First-principles data

La7Te8 (Fm-3m) was studied in r2SCAN+rVV10, where its unit cell volume equals 2138 Å³ and its number of atoms in the cell equals 60.

Within TPSS, tetragonal Al1 B4 N5 (I-4m2, no. 119) is found to have a unit cell volume of 135.6 Å³, a number of atoms in the cell of 20 and a volume per atom of 6.778 Å³.

Within rSCAN, GaAl3P2As2 (R3m) is found to have a cell volume (hexagonal axes, 24 atoms) of 518.0 Å³.

orthorhombic Cs2 Mn1 Se2 (Ibam, no. 72) was studied in MACE-MPA-0 (machine-learned potential), where its cell volume (Z = 4) equals 749.4 Å³.

orthorhombic B2 Pt2 Sr1 (Fddd, no. 70) was studied in r2SCAN, where its cell volume (40 atoms) equals 646.0 Å³ and its volume per atom equals 16.15 Å³.

Within r2SCAN, AlB2-type TaB2 (P6/mmm, no. 191) is found to have a unit-cell volume (3 atoms) of 27.43 Å³ and a volume per atom of 9.143 Å³.

orthorhombic Ca4 Cl16 Cs5 Rb3 (Pmc2_1, no. 26) was studied in r2SCAN+rVV10, where its volume of the unit cell equals 1921 Å³, its number of formula units Z equals 2 and its volume per atom equals 34.31 Å³.

Within LDA, tetragonal O2 Pb1 Zn1 (P4mm, no. 99) (remark: doubtful: it relaxed to a cell whose proportions differ from the given one's by over 8%) is found to have a volume of the conventional unit cell of 58.22 Å³ and a number of atoms in the cell of 4.

Within PBEsol, antiperovskite Ba3SnO (Pm-3m, no. 221) is found to have a cell volume (Z = 1) of 156.4 Å³.

Within PBEsol, tetragonal Ba2 O6 Ta1 Y1 (P4/mmm, no. 123) is found to have a cell volume V (Z = 1) of 150.2 Å³.

Within MS0, tetragonal Cu1 Sc1 Zr4 (P4/mmm, no. 123) is found to have a cell volume (Z = 1) of 128.5 Å³ and a volume per atom of 21.42 Å³.

rhombohedral Hf1 Nb1 O4 (R-3m, no. 166) was studied in MACE-MPA-0 (machine-learned potential), where its conventional cell volume (hexagonal axes, 18 atoms) equals 193.8 Å³.

Within r2SCAN, FeAl2Se4 (I-4) is found to have a conventional cell volume of 342.9 Å³ and a number of atoms in the cell of 14.

monoclinic Al4 Gd1 Ge2 Pt1 (C2/m, no. 12) was studied in r2SCAN, where its volume of the unit cell equals 313.6 Å³ and its number of atoms in the cell equals 16.

enargite-type Cu3PS4 was studied in r2SCAN+rVV10, where its cell volume V (16 atoms) equals 270.9 Å³ and its volume per atom equals 16.93 Å³.

Within OFR2, rhombohedral Ca1 Cu2 In1 (R-3m, no. 166) is found to have a unit cell volume (hexagonal axes, 12 atoms) of 246.7 Å³.